Computed values

Formula & Symmetry & Theory & Result \\
\hline
MnCo5 & Cmmm & DFT-r2SCAN & average volume of manganese atoms by Bader partitioning 10.7 Å3; average volume of cobalt atoms by Bader partitioning 11.4 Å3 \\
orthorhombic ScAuAl2 & Cmcm, No. 63 & DFT-r2SCAN & average volume of scandium atoms by Bader partitioning 12.0 Å3; average volume of gold atoms by Bader partitioning 34.1 Å3; average volume of aluminum atoms by Bader partitioning 12.6 Å3 \\
orthorhombic Mg2Pd2Al & Immm, No. 71 & DFT-r2SCAN & average volume of magnesium atoms by Bader partitioning 6.4 Å3; average volume of palladium atoms by Bader partitioning 31.3 Å3; average volume of aluminum atoms by Bader partitioning 11.0 Å3 \\
orthorhombic Y3Pt5 & Cmcm, No. 63 & DFT-r2SCAN & average volume of yttrium atoms by Bader partitioning 13.8 Å3; average volume of platinum atoms by Bader partitioning 23.2 Å3 \\
orthorhombic Ba6Ga5 & Immm, No. 71 & DFT-r2SCAN & average volume of barium atoms by Bader partitioning 33.1 Å3; average volume of gallium atoms by Bader partitioning 42.3 Å3 \\
trigonal SrEuZn2O2S2 & P3m1, No. 156 & DFT-r2SCAN & average volume of strontium atoms by Bader partitioning 17.8 Å3; average volume of europium atoms by Bader partitioning 19.3 Å3; average volume of zinc atoms by Bader partitioning 13.0 Å3; average volume of oxygen atoms by Bader partitioning 16.6 Å3; average volume of sulfur atoms by Bader partitioning 27.5 Å3 \\
BaAg2Sb2 & P4/nmm & r2SCAN+rVV10 & average volume of barium atoms by Bader partitioning 27.7 Å3; average volume of silver atoms by Bader partitioning 22.5 Å3; average volume of antimony atoms by Bader partitioning 30.7 Å3 \\
Ni2ZrTe3 & C2/m & DFT-r2SCAN & average volume of nickel atoms by Bader partitioning 14.6 Å3; average volume of zirconium atoms by Bader partitioning 14.8 Å3; average volume of tellurium atoms by Bader partitioning 33.3 Å3 \\
Rh5PtGa6 & Immm & DFT-r2SCAN & average volume of rhodium atoms by Bader partitioning 16.3 Å3; average volume of platinum atoms by Bader partitioning 18.5 Å3; average volume of gallium atoms by Bader partitioning 10.9 Å3 \\
orthorhombic BaLaAgTe3 & Cmcm, No. 63 & r2SCAN+rVV10 & average volume of silver atoms by Bader partitioning 23.1 Å3; average volume of barium atoms by Bader partitioning 28.9 Å3; average volume of lanthanum atoms by Bader partitioning 23.0 Å3; average volume of tellurium atoms by Bader partitioning 43.3 Å3 \\
hexagonal DyCuSn & P63/mmc, No. 194 & DFT-r2SCAN & average volume of dysprosium atoms by Bader partitioning 17.7 Å3; average volume of copper atoms by Bader partitioning 18.1 Å3; average volume of tin atoms by Bader partitioning 29.0 Å3 \\
orthorhombic Y2ZrO5 & Pnma, No. 62 & DFT-r2SCAN & average volume of yttrium atoms by Bader partitioning 11.8 Å3; average volume of zirconium atoms by Bader partitioning 9.8 Å3; average volume of oxygen atoms by Bader partitioning 12.2 Å3 \\
monoclinic RhAuBi6 & C2/m, No. 12 & r2SCAN+rVV10 & average volume of rhodium atoms by Bader partitioning 21.0 Å3; average volume of gold atoms by Bader partitioning 25.9 Å3; average volume of bismuth atoms by Bader partitioning 31.9 Å3 \\
monoclinic SiC2N6H12F6 & C2/m, No. 12 & r2SCAN+rVV10 & average volume of silicon atoms by Bader partitioning 2.3 Å3; average volume of carbon atoms by Bader partitioning 4.2 Å3; average volume of nitrogen atoms by Bader partitioning 16.1 Å3; average volume of hydrogen atoms by Bader partitioning 2.6 Å3; average volume of fluorine atoms by Bader partitioning 14.3 Å3 \\
ZrAsO4 & Cm & DFT-r2SCAN & average volume of zirconium atoms by Bader partitioning 10.3 Å3; average volume of arsenic atoms by Bader partitioning 13.3 Å3; average volume of oxygen atoms by Bader partitioning 15.9 Å3 \\
tetragonal Hf2TiGa & P4/mmm, No. 123 & DFT-r2SCAN & average volume of hafnium atoms by Bader partitioning 18.8 Å3; average volume of titanium atoms by Bader partitioning 13.9 Å3; average volume of gallium atoms by Bader partitioning 22.7 Å3 \\
trigonal CaYIO6 & P-31c, No. 163 & DFT-r2SCAN & average volume of calcium atoms by Bader partitioning 12.7 Å3; average volume of yttrium atoms by Bader partitioning 12.9 Å3; average volume of iodine atoms by Bader partitioning 8.3 Å3; average volume of oxygen atoms by Bader partitioning 15.4 Å3 \\
triclinic V4O5F7 & P1, No. 1 & r2SCAN+U & average volume of vanadium atoms by Bader partitioning 6.8 Å3; average volume of oxygen atoms by Bader partitioning 14.7 Å3; average volume of fluorine atoms by Bader partitioning 13.7 Å3 \\
cubic NaH & Pm-3m, No. 221 & DFT-r2SCAN & average volume of sodium atoms by Bader partitioning 9.5 Å3; average volume of hydrogen atoms by Bader partitioning 15.7 Å3 \\
ScNi5Al4 & P4/mmm & DFT-r2SCAN & average volume of scandium atoms by Bader partitioning 10.7 Å3; average volume of nickel atoms by Bader partitioning 18.0 Å3; average volume of aluminum atoms by Bader partitioning 5.9 Å3 \\
hexagonal Y3AgAl3Ge2 & P-62m, No. 189 & DFT-r2SCAN & average volume of yttrium atoms by Bader partitioning 16.2 Å3; average volume of silver atoms by Bader partitioning 27.3 Å3; average volume of aluminum atoms by Bader partitioning 15.7 Å3; average volume of germanium atoms by Bader partitioning 30.2 Å3 \\
C16H16N2O2 & P-1 & r2SCAN+rVV10 & average volume of carbon atoms by Bader partitioning 10.3 Å3; average volume of hydrogen atoms by Bader partitioning 6.4 Å3; average volume of oxygen atoms by Bader partitioning 13.4 Å3; average volume of nitrogen atoms by Bader partitioning 15.4 Å3 \\
monoclinic CaMg3In9 & C2/m, No. 12 & DFT-r2SCAN & average volume of calcium atoms by Bader partitioning 17.9 Å3; average volume of magnesium atoms by Bader partitioning 7.8 Å3; average volume of indium atoms by Bader partitioning 32.1 Å3 \\
tetragonal LaNiAlN & P4/nmm, No. 129 & DFT-r2SCAN & average volume of lanthanum atoms by Bader partitioning 20.1 Å3; average volume of nickel atoms by Bader partitioning 20.8 Å3; average volume of aluminum atoms by Bader partitioning 7.1 Å3; average volume of nitrogen atoms by Bader partitioning 16.5 Å3 \\